DFT results

RbSr2O6I in R-3 by r2SCAN+D4 => unit cell volume (hexagonal axes, Z = 3) 490.4 Å³
Hf2CoP in Amm2 by r²SCAN => cell volume (Z = 2) 127.6 Å³
CoPt$_2$Cu in #160 by EAM (force field) => cell volume V (hexagonal axes, 12 atoms) 158.8 Å³
zinc-blende GaN in F-43m by PET-OMAD-S (machine-learned potential) => cell volume (8 atoms) 91.08 Å³
TiTa$_2$ in #139 by r²SCAN => unit-cell volume (Z = 2) 106.4 Å³, volume per atom 17.74 Å³
Ga$_5$AlSb$_6$ in #156 by GGA-PBEsol => unit cell volume 344.1 Å³, number of atoms in the cell 12
RbVCl6 in C2/m by PET-OMat-S (machine-learned potential) (remark: doubtful: it relaxed to a cell whose proportions differ from the given one's by over 8%) => unit cell volume (Z = 2) 515.7 Å³
YAlTe$_3$ in #36 by HSE06+D3 => conventional cell volume (20 atoms) 643.6 Å³
Bi$_2$SiS$_5$ in #14 by r2SCAN+rVV10 => conventional cell volume (Z = 4) 790.4 Å³, volume per atom 24.70 Å³
Sr$_2$IrO$_4$ in #139 by r²SCAN => unit cell volume (Z = 2) 193.8 Å³
Nb$_6$Mo in #12 by r2SCAN+SOC => volume of the conventional unit cell (14 atoms) 246.8 Å³
BaAl$_2$Te$_4$ in #97 by PET-OMAD-S (machine-learned potential) => conventional cell volume (Z = 2) 476.7 Å³
LiCa$_2$Mg in #225 by GGA-PBE => cell volume V (16 atoms) 502.9 Å³, volume per atom 31.43 Å³
Ag$_2$HfCl$_6$ in #162 by rev-vdW-DF2 => conventional cell volume 227.6 Å³, number of formula units Z 1
BaCuScS$_3$ in #63 by r²SCAN => unit-cell volume 513.4 Å³, number of atoms in the cell 24, volume per atom 21.39 Å³
CaUPt$_2$Ge$_2$ in #31 by r²SCAN => volume of the unit cell 236.9 Å³, number of atoms in the cell 12
Mo$_3$Ir in #223 by HSEsol => cell volume V (8 atoms) 118.6 Å³
cubic SrCl$_2$ by PBE0 => conventional cell volume (12 atoms) 343.4 Å³
Bi$_4$As$_2$Se$_3$S in #8 by GGA-PBEsol => cell volume V (20 atoms) 526.8 Å³
YMoO4 in C2/c by MACE-MPA-0 (machine-learned potential) => conventional cell volume (Z = 4) 305.0 Å³
W$_2$S$_3$Se in #156 by r2SCAN+rVV10 => cell volume (6 atoms) 112.0 Å³
MoWPd4 in Pmmn by EAM (force field) => cell volume 191.6 Å³, number of formula units Z 2
CdGa$_4$Sb$_4$S in #160 by MACE-MPA-0+D3(BJ) (machine-learned potential) => unit cell volume (hexagonal axes, 30 atoms) 841.9 Å³, volume per atom 28.06 Å³
NbRu$_2$Pt in #123 by r²SCAN => volume of the unit cell (Z = 1) 59.07 Å³, volume per atom 14.77 Å³
Al2Ga2PAs3 in F-43m by PET-OMAD-S (machine-learned potential) => unit cell volume 1418 Å³, number of formula units Z 8
Ta$_4$Ir$_4$Sn$_3$Sb in #215 by r²SCAN => unit-cell volume 237.8 Å³, number of atoms in the cell 12
VTaP2 in Pmc21 by r²SCAN => cell volume 118.7 Å³, number of atoms in the cell 8
hcp Mg in #194 by LDA => unit-cell volume (2 atoms) 43.23 Å³
NaVF$_3$ in #70 by r2SCAN+rVV10 => unit cell volume 1030 Å³, number of atoms in the cell 80
TiMo in #59 by PET-OMAD-S (machine-learned potential) => unit cell volume 248.4 Å³, number of formula units Z 8, volume per atom 15.53 Å³
C$_2$SiN$_4$ in #9 by GGA-PBE => unit cell volume (Z = 4) 212.2 Å³
TiSi$_2$O$_6$ in #5 by GGA-PBE => unit cell volume 276.9 Å³, number of atoms in the cell 18